Q: What does AM05 give for trigonal In3Au3Ni3Cu (space group P3m1) (remark: doubtful: it includes the strain energy of another functional's geometry)?
A: The formation energy is -0.01 eV/atom.